Computed values

| formula | symmetry | method | conventional cell volume [Å³] | number of formula units Z |
|---|---|---|---|---|
| Al2GaBNP3 | Amm2, No. 38 | SevenNet-0 (machine-learned potential) | 254.5 | 2 |
| RbGe3VO9 | P-6c2 | PBE+U | 431.8 | 2 |